{"compound": "monoclinic Re8OsPt", "space_group": "P21/m", "method": "a learned potential, on a structure that the potential relaxed and DFT didn't", "MLIP-relaxed volume (no DFT relaxation) [Å3/atom]": 14.52, "MLIP formation energy (MLIP-relaxed structure, no DFT relaxation) [eV per atom]": -0.107, "MLIP energy above competing phases (MLIP-relaxed structure, no DFT relaxation) [meV per atom]": 10}